{"formula": "Co₂O₂(SO₄)·3H₂O", "sg": "I4₁", "case": "no spin", "xc": "r²SCAN+rVV10", "computed least direct gap [eV]": 1.90}
{"formula": "Ti₂CuAl", "sg": "I4/mmm", "xc": "PBEsol", "elastic constant C44 [GPa]": 110.5, "Drude plasma energy (mean over directions) [eV]": 5.074, "Drude plasma energy (in the basal plane) [eV]": 5.477, "Drude plasma energy (along c) [eV]": 4.150, "resistivity times mean free path, ρλ (mean over directions) [10⁻¹⁶ Ω m²]": 7.138, "resistivity times mean free path, ρλ (in the basal plane) [10⁻¹⁶ Ω m²]": 6.078}